Computed values

Calculations on amorphous lanthanum scandium oxide (La0.68Sc0.32O1.5) with r2SCAN (remark: a learned potential made the glass) yield a static relative permittivity of 24.637.

With r2SCAN, we obtain for MgZr3As4 in Cmmm an average partial charge on magnesium by Bader partitioning of 1.68 e, an average partial charge on zirconium by Bader partitioning of 1.74 e and an average partial charge on arsenic by Bader partitioning of -1.72 e.

Calculations on CaCo4Ge2Sn4 in I-42m with r2SCAN yield an absolute value of eQV_zz/h at the germanium nucleus of 76.0 MHz and a highest NQR transition frequency for Ge of 12.6 MHz.

With PBEsol, we obtain for Al3AsSb2 in P3m1 (remark: without LO-TO splitting) a maximum zone-center phonon frequency (no LO-TO splitting) of 354 1/cm.